Within r2SCAN+rVV10 with HSE06 band edges, the GaN(10-10) (P63mc)/Ba2ZrS4(001) (I4/mmm) heterojunction is found to have a valence band lineup (film measured from the substrate) of 0.255 eV and a conduction band lineup (film measured from the substrate) of 2.09 eV.
Within r2SCAN+rVV10 with HSE06 band edges, P41212 SiO2(101) on P-3m1 Ba5Ta4O15(0001) is found to have a valence band lineup (film measured from the substrate) of -3.75 eV and a conduction band lineup (film measured from the substrate) of -0.55 eV.
Fm-3m SrCl2(111) on P2/c LuTaO4(010) was studied in r2SCAN+rVV10 with HSE06 band edges, where its valence band lineup (film measured from the substrate) equals 0.64 eV and its conduction band lineup (film measured from the substrate) equals 1.58 eV.
Within r2SCAN+rVV10 with HSE06 band edges, the NaCl(100) (Fm-3m)/Nd2O2Se(01-11) (P-3m1) heterojunction, coincidence cell 2 (remark: 4f levels left out) is found to have a valence band lineup (film measured from the substrate) of -2.66 eV and a conduction band lineup (film measured from the substrate) of 1.05 eV.